DFT results

Calculations on YbCuSb [P63/mmc] with DFT-r2SCAN yield a size of the Sb NMR quadrupolar coupling CQ of 96.1 MHz and a highest pure quadrupole resonance frequency of antimony of 28.8 MHz.
Calculations on Sr2CoO4 [Cmce] with r2SCAN+U yield a size of the Co NMR quadrupolar coupling CQ of 96.6 MHz and a highest pure quadrupole resonance frequency of cobalt of 20.4 MHz.
With DFT-r2SCAN, we obtain for Sr2Pd4GaSn3 [P-4m2] a size of the Ga NMR quadrupolar coupling CQ of 6.37 MHz and a highest pure quadrupole resonance frequency of gallium of 3.19 MHz.
With r2SCAN+rVV10, we obtain for CaBi2O4 [R-3m] a size of the Bi NMR quadrupolar coupling CQ of 948 MHz and a highest pure quadrupole resonance frequency of bismuth of 158 MHz.
Calculations on Sr3Au4Zn2In2 [P-3m1] with DFT-r2SCAN yield a size of the In NMR quadrupolar coupling CQ of 13.8 MHz and a highest pure quadrupole resonance frequency of indium of 2.31 MHz.
With DFT-r2SCAN, we obtain for NbNiB3 [Cmcm] a size of the Ni NMR quadrupolar coupling CQ of 16.4 MHz and a highest pure quadrupole resonance frequency of nickel of 8.74 MHz.
Calculations on Sc2MgZn3 [P4/mmm] with DFT-r2SCAN yield a size of the Mg NMR quadrupolar coupling CQ of 3.68 MHz and a highest pure quadrupole resonance frequency of magnesium of 1.10 MHz.
With r2SCAN+U+rVV10, we obtain for MnH2Cl6 [C2/c] a size of the H NMR quadrupolar coupling CQ of 0.152 MHz and a highest pure quadrupole resonance frequency of hydrogen of 0.115 MHz.